Within r²SCAN+U, lithium manganese iron oxide (Li4MnFe3O8) (C2/m) is found to have an E_above_hull of 33 meV atom⁻¹ and a crystal density of 4.29 g/cm3. Within r²SCAN, calcium tantalum nitride (Ca2TaN3) (Cmc21) is found to have an E_above_hull of 0.0 meV atom⁻¹, a cohesive energy per atom of 5.89 eV per atom, a crystal density of 5.18 g/cm3 and a formation enthalpy with spin-orbit coupling of -1.478 eV per atom.